DFT results

NdPaC2 (neodymium protactinium carbide) [No. 166] by HSE06 -> atomic volume 18 Å³/atom
cubic NiMnSb(100)/tetragonal TeO2(101) by r²SCAN+rVV10 -> shortest nearest-neighbor distance across the interface 1.85 Å, interface dipole Δ -0.953 eV
SrAu2 [I41/amd] by r2SCAN -> strontium 4d density of states at the Fermi energy per eV per strontium atom 0.38, gold 5d density of states at the Fermi energy per eV per gold atom 0.058
Sc2Zr8O19 (scandium zirconium oxide) [No. 115] by r2SCAN -> effective LO phonon energy ħω_LO 71 meV